First-principles data

r²SCAN+U gives Ca2BeMnO5 (Cmc21) an energy above the convex hull of 66 meV per atom and a mass density of 3.88 g/cc.
DFT (r2SCAN) gives PrSc3S6 (P21/m) (remark: 4f levels left out) an energy above the convex hull of 26 meV per atom and a mass density of 3.70 g/cc.